First-principles data

| Compound | Symmetry | Theory | Remark | Result |
|---|---|---|---|---|
| PbSnSeTe | Pmm2 | r2SCAN | - | unit-cell volume 251.0 Å³; number of atoms in the cell 8; volume per atom 31.37 Å³ |
| MgFeO₃ (magnesium iron oxide) | R3̄ | PET-OMat-S (machine-learned potential) | - | unit-cell volume (hexagonal axes) 312.6 Å³; number of atoms in the cell 30; volume per atom 10.42 Å³ |
| Ba₅Bi₆O₁₈ (barium bismuth oxide) | R3 | r2SCAN | - | unit-cell volume (hexagonal axes) 1362 Å³; number of formula units Z 3 |
| L12 TiPt₃ | Pm3̄m | r2SCAN | - | unit-cell volume (4 atoms) 60.28 Å³; volume per atom 15.07 Å³ |
| Mg₂ZrN₂ (magnesium zirconium nitride) | P3̄m1 | LDA | - | unit-cell volume (Z = 1) 66.45 Å³ |
| intermetallic RaAuBi | P6̄m2 | r2SCAN | - | unit-cell volume 105.5 Å³; number of formula units Z 1 |
| YbSi | Cmcm | PET-OMat-S (machine-learned potential) | - | unit-cell volume (8 atoms) 164.7 Å³; volume per atom 20.58 Å³ |
| Cu₂MgO₄ (copper magnesium oxide) | P1̄ | r2SCAN+rVV10 | - | unit-cell volume (Z = 1) 75.25 Å³ |
| Mn | Im3̄m | MACE-MPA-0 (machine-learned potential) | not the ground state | unit-cell volume 21.98 Å³; number of atoms in the cell 2 |
| intermetallic Fe₂HfAl | Fm3̄m | r2SCAN | - | unit-cell volume (Z = 4) 229.9 Å³ |
| La₄RhTe₃ (lanthanum rhodium telluride) | P2/c | r2SCAN+rVV10 | - | unit-cell volume 522.6 Å³; number of atoms in the cell 16 |
| K₃SbTe₄ | I4̄3m | r2SCAN+rVV10 | - | unit-cell volume 601.0 Å³; number of atoms in the cell 16 |